Calculated properties

Within r2SCAN+rVV10, cubic In₂O₃(100) deposited on tetragonal Cu₂ZnGeS₄(001) is found to have a closest atomic contact across the interface of 1.78 angstrom.
NaBaZrNbO₆ (F-43m) was studied in DFT-PBEsol, where its enthalpy of formation equals -3.01 eV/atom.